DFT results

Mo2Ru3Cu2Rh (Amm2) was studied in r²SCAN, where its N(E) within ~0.2 eV of EF equals 0.677 states/eV per atom.

tetragonal InMgSbSn (P4mm) (in the MgInSnBi lattice) was studied in r²SCAN (remark: doubtful), where its N(E) within ~0.2 eV of EF equals 0.340 states/eV per atom.

Within LDA, the (101) surface of Sc4Co (I4/m) (8.9 Å film) is found to have a N(E) within ~0.2 eV of EF of 1.390 states/eV per atom.

Within SCAN, cubic Pd₃Sn (Fm3̄m) (in the Cu₃Sn lattice) is found to have a N(E) within ~0.2 eV of EF of 0.339 states/eV per atom and an average electron speed at the Fermi level of 10.00 10⁵ m/s.

Within r²SCAN, a (0001) film of Cu₂Sn₃ (thickness ≈ 8 Å) is found to have a N(E) within ~0.2 eV of EF of 0.618 states/eV per atom.

Within PBEsol, the (100) face of monoclinic Mo₂Si₆Ta (C2/m) (thickness t = 17.8 Å) is found to have a N(E) within ~0.2 eV of EF of 0.331 states/eV per atom.

monoclinic Ge₂HfSi₂Zr₃ (Pm) (in the HfTi₃Si₂Ge₂ lattice) was studied in PBEsol, where its N(E) within ~0.2 eV of EF equals 0.215 states/eV per atom.

A sheet of AsNi₂Se₂ (bilayer, 180° twist, Se on top of As) was studied in rev-vdW-DF2, where its N(E) within ~0.2 eV of EF equals 0.577 states/eV per atom.

Within revTPSS, tetragonal CoW₂ (I4/mcm) is found to have a N(E) within ~0.2 eV of EF of 0.857 states/eV per atom.

Within r²SCAN-L, TaPt3 (Pm-3m) is found to have a N(E) within ~0.2 eV of EF of 1.338 states/eV per atom and an average electron speed at the Fermi level of 2.379 10⁵ m/s.

Within r²SCAN+SOC, the (110) surface of Y4ZnAl3 (P4/mmm) (5.0 Å film) (remark: doubtful) is found to have a N(E) within ~0.2 eV of EF of 0.723 states/eV per atom.

tetragonal RuSiZr (P4/nmm) was studied in LAK, where its N(E) within ~0.2 eV of EF equals 0.430 states/eV per atom.